Calculated properties

When W5MnIr6 (space group Immm) is calculated with r2SCAN meta-GGA, the W 5d contribution to N(E_F) in states per eV per W atom is 0.48, the Mn 3d contribution to N(E_F) in states per eV per Mn atom is 0.49 and the Ir 5d contribution to N(E_F) in states per eV per Ir atom is 0.28. When FeCo2 (space group P-3m1) is calculated with r2SCAN meta-GGA, the bulk elastic modulus is 200 GPa. We ran r2SCAN shifted to the HSE06 gap + spin-orbit coupling on CsLiZnPo2 (space group I-4m2) and found that its RI (long-wavelength limit) is 2.76, its optical permittivity ε_opt is 7.62, its 589 nm refractive index is 3.10, its birefringence Δn at long wavelengths is 0.097, its Δn at 589 nm is 0.359 and its lowest photon energy with direct absorption coefficient α_dir ≥ 1 μm⁻¹ is 0.93 eV. When Co3Ge7 (space group Im-3m) is calculated with r2SCAN meta-GGA, the Drude plasma energy ħΩ_p is 1.60 eV, the √⟨v_F²⟩ is 3.12 ×10⁵ m/s and the interconnect figure of merit ρλ is 62.7 ×10⁻¹⁶ Ω m². When FeSbSe(010) surface (space group P2_1/c) (12.1 Å thick) is calculated with SevenNet-l3i5 (machine-learned potential), the surface energy σ is 0.62 J m-2. When Fe2TiSi (space group Fm-3m) is calculated with first-order quasi-harmonic phonons in HSE06 (with r2SCAN's k-mesh correction), the quasi-harmonic atomic volume at 300 K (HSE06) is 11.19 Å³/atom and the degree of cancellation of the positive part of the thermal expansion by negative-γ phonon modes at 300 K with the HSE06 hybrid functional is 0.00 %. We ran HSE06 hybrid DFT on Sr2CdBi2 (space group Cmc2_1) and found that its computed smallest valence-to-conduction band gap at the same k-point is 0.486 eV and its hole eff. mass (directional harmonic avg.) is 0.220 mₑ. When Sr5(AsO4)3F apatite(10-11) surface (a half layer of O termination above Sr, O, a half layer of O and SrAsO, from the bulk band edges) is calculated with r2SCAN meta-GGA, the E_vac − E_VBM is 6.27 eV. We ran r2SCAN meta-GGA on Lu2Co3B6 (space group Cmmm) and found that its ΔH_f is -0.55 eV/atom. When BiOS (space group I4/mmm) is calculated with r2SCAN+D4, the volume per atom is 18.7 Å³/atom. When CaPaCl6 (space group C2/m) is calculated with r2SCAN+rVV10, the fully spin-polarised energy range at the top of the valence band is 2.93 eV and the E_CBM(opposite spin) − E_CBM is 0.45 eV. When vanadium oxydifluoride (VOF2) (space group Cc) is calculated with r2SCAN+U, the volume per atom is 12.6 Å³/atom.